Simulation summary

Q: What does r²SCAN give for orthorhombic Sc6PdIn5 intermetallic in Cmmm?
A: The net magnetic moment μ is 0.00 μB/atom.

Q: What does r2SCAN+rVV10 give for monoclinic GaAlSe3 (gallium aluminum selenide) in Cc?
A: The net magnetic moment μ is 0.00 μB/atom.